According to r2SCAN, Ca<sub>2</sub>AuP<sub>2</sub> [C2/m] has an elastic modulus c<sub>11</sub> of 103 GPa, an elastic modulus c<sub>12</sub> of 30.5 GPa, an elastic modulus c<sub>13</sub> of 55.7 GPa, an elastic modulus c<sub>22</sub> of 159 GPa, an elastic modulus c<sub>23</sub> of 45.9 GPa and an elastic modulus c<sub>33</sub> of 104 GPa.

At the r2SCAN level, Hf<sub>3</sub>ZrO<sub>8</sub> [P1] shows a linear thermal expansion coefficient α<sub>a</sub> at 300 K of 5.7 10⁻⁶/K, an axial thermal expansivity (1/b)(db/dT) at 300 K of 6.8 10⁻⁶/K and an axial thermal expansivity α<sub>c</sub> at 300 K of 8.0 10⁻⁶/K.

According to r²SCAN, on the structure from r²SCANh, stannite Cu2CdSiTe4 [I-42m] has a r2SCAN electronic dielectric constant ε<sub>∞</sub> of 10.61.

According to r²SCAN+U, MgMn(SeO<sub>4</sub>)<sub>2</sub> [I-4m2] has an EFG V<sub>zz</sub> (Mg) of -0.01 ×10²¹ V/m², a Mg quadrupolar asymmetry parameter η<sub>Q</sub> of 0.01, a modulus of the magnesium nuclear quadrupole coupling e²Qq/h of 0.049 MHz, a highest nuclear quadrupole resonance frequency of magnesium of 0.015 MHz, an EFG V<sub>zz</sub> (Mn) of 0.34 ×10²¹ V/m² and a Mn quadrupolar asymmetry parameter η<sub>Q</sub> of 0.02.

According to r2SCAN, Zn<sub>4</sub>Se<sub>3</sub>S [R3m] has a mean atomic volume of 21.9 Å3/atom.

According to r2SCAN, CaY<sub>2</sub>AlN [P4/mmm] has a reflectivity for light of wavelength 450 nm of 48 %, a reflectivity for light of wavelength 550 nm of 48 %, a reflectivity for light of wavelength 633 nm of 44 % and a reflectivity for light of wavelength 650 nm of 43 %.

At the r2SCAN level, Hg<sub>4</sub>SrBiAs [R-3m] (2 + 2 superlattice) shows a heat of formation of -0.21 eV per atom.

At the HSE06 level, the O 1s core level of yttrium scandate [Pnma] shows an E<sub>B</sub> referred to the valence-band maximum (VBM) of 526.14 eV.

At the PET-OMat-S (machine-learned potential) level, Nb<sub>5</sub>Hf [C2/m] (-0.5% uniaxial strain along [100]) shows a lowest q = 0 optical phonon frequency ν<sub>opt</sub> (minus sign if imaginary) of 92.96 cm-1.

At the RPBE level, the (111) surface of PdAg7 [Fm-3m] shows a RPBE-calculated hydrogen adsorption energy ΔE_H* of -0.04 eV.

At the r2SCAN level, ZrRhPdCu [Pmmm] shows a heat of formation of -0.66 eV per atom.

According to r²SCAN+rVV10, a (0 0 1)-oriented TlBi<sub>2</sub>F<sub>7</sub> surface [P2<sub>1</sub>/c] has a γ<sub>surf</sub> of 0.29 J/m2.

According to r2SCAN, Y3Co8Ni [R-3m] has an EFG V<sub>zz</sub> (Ni) of -4.18 ×10²¹ V/m², a Ni quadrupolar asymmetry parameter η<sub>Q</sub> of 0.00, a modulus of the nickel nuclear quadrupole coupling e²Qq/h of 16.4 MHz and a highest nuclear quadrupole resonance frequency of nickel of 8.18 MHz.

At the r2SCAN level, cubic copper oxyselenite shows an average self-force constant of Cu of 193 N/m, an average self-force constant of Se of 504 N/m and an average self-force constant of O of 219 N/m.

According to r2SCAN, NbPt<sub>9</sub>Zn<sub>2</sub> [P4/mmm] has a DOS at E<sub>F</sub> of 0.66 per eV per atom.

According to r2SCAN, Am1 Gd3 O14 Zr4 [No. 166] has an on-site magnetic moment m_Gd of 6.85 Bohr magnetons and an on-site magnetic moment m_Am of -5.43 Bohr magnetons.

According to r2SCAN, CdGe(PO<sub>4</sub>)<sub>2</sub> [C2/m] has a mean atomic volume of 11.4 Å3/atom.

According to PBEsol + SOC, HfNiCuSi<sub>2</sub> [I-4m2] has a Drude plasma frequency of 4.4 eV, a root mean square electron velocity on the Fermi surface of 0.61 ×10⁶ m/s, a logarithmic average phonon frequency ω<sub>log</sub> of 20 meV, an Allen–Dynes root-mean-square phonon frequency ω<sub>2</sub> of 27 meV, an electron-phonon coupling constant λ times mean square phonon energy of 140 meV² and a phonon energy ħω where cumulative λ(ω) reaches λ/2 of 17 meV.

According to N12, a (1 1 0)-oriented TiRuRhIn surface [F-43m] (8.8 Å film) (remark: doubtful: it includes the strain energy of another functional's geometry) has a γ<sub>surf</sub> of 2.02 J/m2.

According to r²SCAN+rVV10 shifted to the HSE06 gap, C4H7ONICl [P-1] has a long-wavelength refractive index of 1.79, an electronic part of the relative permittivity (ε<sub>el</sub>) of 3.21, an optical constant n at 589 nm of 1.83, a birefringence in the long-wavelength limit of 0.473, a birefringence at a wavelength of 589 nm of 0.535 and a V<sub>d</sub> of 25.

At the r²SCAN+rVV10 with HSE06 band edges level, cubic BaF<sub>2</sub>(111) with a monoclinic XeF<sub>3</sub>(10-1) overlayer shows a valence-band edge of the film above that of the substrate of -0.00795 eV and a conduction-band edge of the film above that of the substrate of -4.61 eV.

At the r²SCAN+rVV10 level, C<sub>12</sub>H<sub>8</sub>Br<sub>2</sub>CuN<sub>4</sub>Se<sub>2</sub> [P-1] shows an occupation n_1s per H atom of 0.7, a centroid of the occupied H 1s PDOS (E<sub>VBM</sub> = 0) of -5.91 eV, an occupation n_4p per Se atom of 3.1, a centroid of the occupied Se 4p PDOS (E<sub>VBM</sub> = 0) of -3.77 eV, an occupation n_4p per Br atom of 5.6 and a centroid of the occupied Br 4p PDOS (E<sub>VBM</sub> = 0) of -1.36 eV.

According to r2SCAN, LaRh3Pd2 [P6/mmm] has a K of 162 GPa.

According to r2SCAN, the O 1s core level of monoclinic silver carbonate (reference: IrO2, in space group 136) has an E<sub>B</sub> referred to the valence-band maximum (VBM) of 530.93 eV, a core-level binding energy shift of 0.93 eV, a core-level shift in the initial-state approximation of -0.97 eV and a final-state part of the XPS binding energy shift of 1.90 eV.

At the r²SCAN shifted to the HSE06 gap level, KRuO<sub>3</sub> [R-3] shows a long-wavelength refractive index of 2.43, an electronic part of the relative permittivity (ε<sub>el</sub>) of 5.92, an optical constant n at 589 nm of 2.86, a birefringence in the long-wavelength limit of 0.539, a birefringence at a wavelength of 589 nm of 0.874 and an E<sub>onset</sub> (direct absorption, α = 1/μm) of 2.22 eV.

At the r²SCAN+rVV10 level, NiHfF7 [P21] shows a mean atomic volume of 11.7 Å3/atom.

At the PET-OMat-S (machine-learned potential) level, Nb<sub>4</sub>Mn [I4/m] shows an elastic tensor component C<sub>44</sub> of 15.81 GPa, a ν<sub>VRH</sub> of 0.425, a polycrystalline P-wave velocity of 5.069 km s⁻¹, a speed of sound (shear waves, polycrystal) of 1.828 km s⁻¹ and a Debye temperature Θ<sub>D</sub> from the average sound velocity of 240.9 K.

According to r2SCAN, HfZr<sub>2</sub>N [Immm] has a bulk modulus of 148 GPa.

According to r2SCAN, CaTa2O6 [Pmc21] has a bulk modulus of 133 GPa.

At the r²SCAN+rVV10 level, KNpPuCl<sub>6</sub> [P-31c] shows an effective density of states in the valence band at 300 K of 9.5e+20 per cm³ and an energy offset ΔE to the next same-spin valence band of 0.00 eV.

At the r2SCAN level, Al<sub>5</sub>P<sub>4</sub>As [I-4m2] (at 2 GPa) shows a volumetric change of -2.148 %.

At the r²SCAN with HSE06 band edges level, LaPt5 on AlGaN2(10-10) (remark: this method failed its lab check) shows a Φ<sub>Bn</sub> of 2.36 eV and a Φ<sub>Bp</sub> of 1.83 eV.